With r2SCAN meta-GGA, we obtain for Rh2Sn on Cd2SeTe(110) an interface energy E_int of 0.84 J/m².
With r2SCAN meta-GGA, we obtain for a TaNi3 contact on Si(111) an interface energy E_int of -0.04 J/m².
Calculations on a Ca5Si3 contact on Si(001), with interfacial Sn with r2SCAN meta-GGA yield an interface energy E_int of 0.17 J/m².
Calculations on a CrB contact on BP(110) with r2SCAN meta-GGA yield an interface energy E_int of 3.10 J/m².